## CFeGaMo in P3̄m1, No. 164
r2SCAN meta-GGA results
maximum spin moment within an atomic sphere: 1.83 μ_B

## CrMn₂NSn in P4/mmm, No. 123
r2SCAN meta-GGA results
maximum spin moment within an atomic sphere: 3.33 μ_B